Simulation summary

Calculations on orthorhombic Al₆MgSc₅ (Immm) with DFT (r2SCAN) yield a bulk modulus K of 78 GPa.